Crystal & Space group & System & Functional & Remark & Result & experimental value \\
\hline
BaCu$_{4}$SnSe$_{4}$ & Amm2 & - & DFT-HSE06 & - & theoretical lowest direct bandgap 1.32 eV; volumetric mass density 6.08 g/cm³; decomposition energy (negative if stable) 49 meV/atom & - \\
MgCr$_{2}$S$_{4}$ & Fd$\bar{3}$m & - & DFT-PBEsol & - & minimum optical phonon frequency ω$_{min}$ at the Γ point (imaginary modes negative) 117.1 cm-1 & - \\
TaVW$_{2}$ & P4/mmm & - & DFT-r2SCAN & - & formation energy from the elements -0.03 eV/atom & - \\
CaThN$_{2}$ & I4$_{1}$/amd & - & DFT-HSE06 & - & magnetic moment 0.00 μB/atom & - \\
ordered ZrI$_{1.5}$Br$_{0.5}$ & P2$_{1}$/m & - & r²SCAN+rVV10 & - & theoretical band gap E$_{g}$ 0.17 eV & - \\
ordered Cu$_{2}$Sb$_{0.25}$As$_{0.75}$ & Amm2 & (010) plane strained biaxially by +0.5% & DFT-r2SCAN & - & cell volume per atom 14.6 A^3/atom & - \\
cubic Laves phase ZrV$_{2}$ & - & in the ZrMo$_{2}$ lattice & DFT-PBEsol & - & theoretical band gap E$_{g}$ 0.00 eV & unstrained ZrV2 (Fd-3m): band gap 0 eV (a metal, no gap) \\
B3 BeS & - & +3% axial strain along [111] at fixed cross-section & PET-OMAD-S (machine-learned potential) & - & minimum optical phonon frequency ω$_{min}$ at the Γ point (imaginary modes negative) 535.2 cm-1 & - \\
NbSe2 & P63/mmc & sheet, 1 layer & PBE+D3(BJ) & doubtful & cleavage energy 0.72 J/m2 & - \\
Na3FeF6 & P21/c & - & r²SCAN+U & - & volumetric mass density 3.22 g/cm³; decomposition energy (negative if stable) -31 meV/atom & - \\
ordered Mg$_{0.25}$Hg$_{0.5}$Zn$_{0.25}$S & Pmn2$_{1}$ & - & DFT-r2SCAN & - & volumetric mass density 5.49 g/cm³; decomposition energy (negative if stable) 33 meV/atom; cohesive energy (E$_{coh}$) 2.74 eV/atom & - \\
H$_{4}$P$_{2}$O$_{2}$ & P1 & - & r²SCAN+D4 & - & theoretical lowest direct bandgap 4.59 eV & - \\
SrSb$_{2}$O$_{2}$S$_{2}$ & C2/m & - & r²SCAN+rVV10 & - & cell volume per atom 21.8 A^3/atom & - \\
AlN & - & (0001) plane strained biaxially by -2.25% & AM05 & - & theoretical band gap E$_{g}$ 4.63 eV & unstrained AlN (2H, P63mc): band gap 6.2 eV (direct) \\
PdZr$_{2}$S$_{4}$ & Cm & - & vdW-DF3-opt2 & - & decomposition energy (negative if stable) 8 meV/atom & - \\
CsBaCuC4 & R3m & - & DFT-r2SCAN & - & volumetric mass density 3.43 g/cm³; decomposition energy (negative if stable) 366 meV/atom; cohesive energy (E$_{coh}$) 5.03 eV/atom & - \\
BaSrBe4P4 & P4/mmm & - & DFT-r2SCAN & - & cell volume per atom 17.5 A^3/atom & - \\
Mn$_{2}$Pt$_{3}$In$_{2}$ & Cmm2 & - & DFT-r2SCAN & - & volumetric mass density 12.20 g/cm³; decomposition energy (negative if stable) 168 meV/atom; cohesive energy (E$_{coh}$) 4.57 eV/atom; total density of states (TDOS) at E$_{F}$ 0.39 per eV per atom & - \\
Mn$_{3}$NiN & P2$_{1}$/m & - & r²SCAN+rVV10 & - & volumetric mass density 6.84 g/cm³; cohesive energy (E$_{coh}$) 4.28 eV/atom; total density of states (TDOS) at E$_{F}$ 0.48 per eV per atom & - \\
Na2PtH4 & I4/mmm & - & DFT-HSE06 & - & theoretical smallest valence-to-conduction band gap at the same k-point 3.220 eV & - \\
rock-salt CaS & Fm-3m & -2% uniaxial strain along [001] & DFT-PBEsol & - & Poisson's ratio (Voigt–Reuss–Hill average) 0.228; isotropic aggregate V$_{P}$ 6.728 km s⁻¹; speed of sound (shear waves, polycrystal) 3.992 km s⁻¹; Debye temperature from elastic wave velocities 469.7 K & - \\
ordered SrGeSe$_{0.5}$S$_{1.5}$ & P2$_{1}$ & - & r²SCAN+rVV10 & - & formation energy from the elements -1.40 eV/atom & - \\
LiPt$_{2}$Cd$_{5}$ & R$\bar{3}$m & - & DFT-r2SCAN & - & volumetric mass density 11.16 g/cm³; cohesive energy (E$_{coh}$) 2.63 eV/atom; total density of states (TDOS) at E$_{F}$ 0.284 per eV per atom & - \\
Ba2MgTeO6 & Fm-3m & - & DFT-HSE06 & - & magnetic moment 0.00 μB/atom & - \\